Within r²SCAN+U, MnF3 in P21/c is found to have a magnetization M of 1.00 μB per atom.